First-principles data

## Ti5Si2As (I4/mcm)
r2SCAN meta-GGA results
remark: metallic, and in good metals electrons carry most of the heat
bulk over shear modulus: 1.54
longitudinal sound speed: 7.41 km/s
transverse sound speed: 4.37 km/s
mean sound speed: 4.84 km/s
Debye temperature: 580 K
minimum lattice thermal conductivity: 1.5 W/(m K)

## Fe3GaSi2 (P6/mmm, no. 191)
HSE06 hybrid DFT results
density of states within about 0.4 eV of the Fermi level: 0.279 states/eV per atom
largest spin moment on one atom: 2.619 μB

## Sr2Rh3Mg (R-3m, no. 166)
HSE06 hybrid DFT results
remark: doubtful: the average over energy may be far from the value at the Fermi level itself, and can even change the other way
density of states within about 0.4 eV of the Fermi level: 0.391 states/eV per atom

## RbCaSbBr6 (P312)
r²SCAN+rVV10 shifted to the HSE06 gap results
onset of direct absorption at 1 per μm: 3.73 eV
calculated onset above band gap: 0.00 eV
onset of direct absorption at 10 per μm: 3.88 eV
direct absorption at 589 nm: 0.00 per μm
efficiency of an ideal solar cell 0.5 μm thick by direct absorption: 0.4 %

## amorphous (Ta2O5)0.342(BaO)0.309(SiO2)0.201(ZrO2)0.148
r²SCAN+rVV10 results
remark: a learned potential made the glass
density: 6.313 g/cm³
Young's modulus: 74.0 GPa
mean coordination of the cations: 6.13
mean bond length: 2.228 Å
formation energy: -3.19 eV/atom

## C12H12Br2Cl2CuN2 (P-1), +3% biaxial strain in the (001) plane
HSE06+D3 results
net magnetic moment: 0.0 μB/atom

## GaAlN2 (P3m1, no. 156)
first-order quasi-harmonic phonons in HSE06 (with r²SCAN's k-mesh correction) results
volume at 300 K with vibrations by HSE06: 10.97 Å³ per atom
share of the positive part of the expansion at 300 K that modes with a negative Grüneisen parameter cancel, by HSE06: 0.00 %

## C8H24AsInSi2 (P-1, no. 2)
r²SCAN+rVV10 results
electrons per atom (filled shells, As 4s): 1.5
band centre from the valence band top (filled shells, As 4s): -9.68 eV
electrons per atom (filled shells, As 4p): 3.8
band centre from the valence band top (filled shells, As 4p): -1.49 eV
electrons per atom (filled shells, H 1s): 0.6
band centre from the valence band top (filled shells, H 1s): -4.76 eV